Calculated properties

sulvanite-type Cu3VTe4 in P-43m by r2SCAN+rVV10 and r2SCAN (remark: signs depend on the cell's orientation) → piezoelectric stress coefficient (e14) -0.14 C/m²
Fr2TlSbI6 in Fm-3m by r2SCAN+rVV10 → electron density of states mass 0.83 m_e, effective density of conduction states at 300 K 1.9e+19 per cm³, distance to the next conduction band 0.00 eV, hole mass 0.089 m_e, hole density of states mass 0.081 m_e, effective density of valence states at 300 K 5.8e+17 per cm³
BiPd2 in Cmc21 by PET-MAD-S 1.6 (machine-learned potential) → volume 19 Å³/atom
ordered BaTe0.5Se0.5 in Pmmn by r2SCAN+rVV10 → elastic constant (C11) 63.0 GPa, elastic constant (C12) 10.7 GPa, elastic constant (C13) 35.0 GPa, elastic constant (C22) 85.1 GPa, elastic constant (C23) 10.7 GPa, elastic constant (C33) 63.2 GPa
MnSi2Ti2 in P4/mbm by r2SCAN → mean Bader charge (Ti) 1.28 e, mean Bader charge (Mn) 0.09 e, mean Bader charge (Si) -1.32 e
ordered Sr0.5Ca0.5Bi2 in Pm by r2SCAN+rVV10 → interband ε2 (0.5 eV) 41, interband ε2 (0.75 eV) 32, interband ε2 (1 eV) 30, interband ε2 (1.25 eV) 23, interband ε2 (1.5 eV) 20, interband ε2 (2 eV) 15
half-Heusler NiSbSc in F-43m, valence-band holes by HSE06 + spin-orbit coupling → Seebeck coefficient at 900 K (doping 1e+18 per cm³) 29 μV/K, Seebeck coefficient at 900 K (doping 1e+19 per cm³) 103 μV/K, Seebeck coefficient at 900 K (doping 1e+20 per cm³) 212 μV/K, Seebeck coefficient at 900 K (doping 1e+21 per cm³) 84 μV/K
Ca-terminated orthorhombic perovskite-structured CaZrO3(010)–NiAl(110) interface by r2SCAN+rVV10 → spacing 2.47 Å